Simulation summary

Q: What does mBEEF give for Cd6SiO8 [Fm-3m] (at 2 GPa)?
A: The calculated min. direct gap is 0.499 eV.

Task: estimate the r2SCAN+SOC result for holes in Bi4Te5Se [C2/m] (remark: The undoped crystal's own electrons and holes change the coefficient by 10 μV/K or more up to 10²¹ per cm³ at 300 K, up to 10²¹ at 600 K and up to 10²¹ at 900 K, and the second set's often at heavier doping and lower temperature too. Those values, of which some even have their sign reversed, hang on the overlap, and on giving electrons and holes the same relaxation time. r2SCAN can close a real gap. HSE06 gives these bands no gap).
Answer: Seebeck coefficient at 600 K and a carrier concentration of 1e+18 cm⁻³ -29 μV/K, Seebeck coefficient at 600 K and a carrier concentration of 1e+19 cm⁻³ -28 μV/K, Seebeck coefficient at 600 K and a carrier concentration of 1e+20 cm⁻³ -23 μV/K and Seebeck coefficient at 600 K and a carrier concentration of 1e+21 cm⁻³ 20 μV/K

Task: estimate the r2SCAN+rVV10 result for AgSbS [Pnma] (T = 300 K).
Answer: frequency below which phonons contribute 50% of κ_L 30 cm⁻¹ and frequency below which phonons contribute 90% of κ_L 101 cm⁻¹

Task: estimate the HSE06 hybrid DFT result for a (010) slab of V₂Se₃ [P2₁/m] (6.5-Å-thick slab).
Answer: calculated bandgap 0.00 eV

Q: What does r2SCAN meta-GGA give for Sr3In9Sn2 [Immm]?
A: The NN In–In separation is 2.84 Å, the nearest-neighbour In–Sn distance is 3.01 Å, the nearest-neighbour Sr–Sn distance is 3.57 Å and the nearest-neighbour Sr–In distance is 3.59 Å.

Task: estimate the r2SCAN with HSE06 band edges result for an O vacancy in xenotime YPO₄ [I4₁/amd] (in the growth environment that most promotes this defect) (remark: further charges may be stable).
Answer: formation energy with the Fermi level at midgap 1.25 eV

Q: What does r2SCAN meta-GGA give for TaCuAu₂ [P4mm]?
A: The bare conduction-electron plasma energy E_p is 5.92 eV, the minimum unscreened ħω_p over polarizations is 4.48 eV, the position of the lowest plasmon resonance is 12.02 eV, the quasi-static Q_LSPR (−ε_1/ε_2) at 633 nm is 0.49, the absorptance averaged over the solar spectrum in the opaque limit is 35 % and the visible light transmittance of a 10 nm film is 31 %.

Task: estimate the DFT (PBEsol) result for CaMg₂Si₄As₆ [P312].
Answer: bulk modulus B_0 64 GPa

Task: estimate the r2SCAN+rVV10 with HSE06 band edges result for an As self-interstitial in Sr₄As₂O [I4/mmm].
Answer: PL FWHM (300 K, electron capture, initial charge 0) 0.38 eV

Q: What does r2SCAN with HSE06 band edges give for vanadium on the Ca site in Ca₂AgBiS₄ [Fmm2]?
A: The E_ZPL (electron capture, initial charge +1) is 0.80 eV, the lattice relaxation energy for electron capture by the +1 charge state is 0.37 eV, the mean energy of the phonons coupled to electron capture by a center of charge +1 is 28 meV, the lower bound to the Huang-Rhys S factor for electron capture at a centre in charge state +1 is 13.2, the classical barrier for nonradiative electron capture in the +1 charge state is 0.13 eV and the E_em (radiative e⁻ capture, initial charge +1) is 0.43 eV.

Task: estimate the r2SCAN meta-GGA result for LiAgHgSiSe₃Te [P1].
Answer: average distance from Li to its 4 nearest neighbors 2.584 Å

Task: estimate the r2SCAN+U result for MnCmO4 [I41/amd].
Answer: calculated direct gap E_g^dir 1.57 eV and calculated E_g^SOC 1.20 eV

Task: estimate the r2SCAN+rVV10 result for amorphous Hf79Zr21 oxynitride with 7% N (remark: a learned potential made the glass).
Answer: density 8.70 g/cm3

Q: What does HSE06+D3 give for PbCu2SiS4 [P3221]?
A: The volume is 19.2 A^3/atom.

Q: What does r2SCAN+U give for Sr3Fe2RhO9 [P4/mmm]?
A: The nearest-neighbour Fe–O distance is 1.93 Å, the nearest-neighbour Rh–O distance is 1.94 Å and the nearest-neighbour Sr–O distance is 2.68 Å.

Q: What does r2SCAN+rVV10 give for La₄As₂PS [P2/m]?
A: The Drude plasma energy ħΩ_p is 3.35 eV, the root-mean-square Fermi velocity is 6.83 ×10⁵ m/s, the figure of merit ρ_0λ is 30.0 ×10⁻¹⁶ Ω m², the ω_p,min is 3.33 eV, the maximum plasma frequency is 3.36 eV and the best-axis ρλ is 29.5 ×10⁻¹⁶ Ω m².